| Formula | Space group | Functional | Mean width of the phonons, as a share of their frequency, in r2SCAN with dispersion forces at 300 K [%] |
|---|---|---|---|
| Sn2Sb2Se5 | P-3m1 | Boltzmann equation in r²SCAN+rVV10 | 12.8 |